{"compound": "rock-salt SeY", "method": "DFT (r2SCAN)", "superconducting gap Δ [meV]": 1.0, "spread in the pairing gap Δ [%]": 68, "London length λ_L [nm]": 43, "coherence length in the superconducting state [nm]": 92, "electronic heat capacity coefficient renormalised by electron-phonon coupling [mJ/(K² mol of formula units)]": 4.6, "density of states at the Fermi level for both spins [per eV per atom]": 0.50}
{"compound": "BaHf(BO3)2", "space_group": "R-3", "method": "DFT (r2SCAN)", "formation energy from the elements [eV per atom]": -3.2}